First-principles data

## ordered ZnSe<sub>0.5</sub>S<sub>0.5</sub> (P-4m2), Se antisite on the Zn site
HSE06 hybrid DFT results
remark: further charges may be stable
transition level above valence band (+2/+1): 0.18 eV
transition level below conduction band (+2/+1): 2.57 eV
transition level above valence band (+1/0): 0.54 eV
transition level below conduction band (+1/0): 2.22 eV
transition level above valence band (0/-2): 2.07 eV
transition level below conduction band (0/-2): 0.69 eV